Computed values

We ran r2SCAN+rVV10 on TaWC2 (R-3m, #166) and found that its magnetic moment per atom is 0.00 Bohr magnetons per atom.

We ran r²SCAN on ThNi2Pt3 (P6/mmm, #191) and found that its magnetic moment per atom is 0.15 Bohr magnetons per atom.

We ran r2SCAN+rVV10 on MgRuGe (I4mm, #107) and found that its magnetic moment per atom is 0.00 Bohr magnetons per atom.

We ran r2SCAN+rVV10 on BiMgO(BO3) (Pnma) and found that its magnetic moment per atom is 0.00 Bohr magnetons per atom.

When Ir4ZnB3 (Amm2, #38) is calculated with r²SCAN, the magnetic moment per atom is 0.00 Bohr magnetons per atom.

When ThReSi3 (I4mm) is calculated with r²SCAN, the magnetic moment per atom is 0.00 Bohr magnetons per atom.

When CsTiI3 (I4/mcm) is calculated with r2SCAN+rVV10, the magnetic moment per atom is 0.00 Bohr magnetons per atom.

We ran PBEsol on La5Ni2Sn (Ima2, #46) and found that its magnetic moment per atom is 0.00 Bohr magnetons per atom.